DFT results

compound	symmetry	method	bandgap calculated with spin–orbit coupling (SOC) [eV]
Sn2Ba3Sb4	C2/m	HSE06	0.00
LaOsSi	P4/nmm	r2SCAN	0.00
BiSn2In2	I4/mmm	r²SCAN+rVV10	0.00
ZnPtFeTi	F-43m	r2SCAN	0.00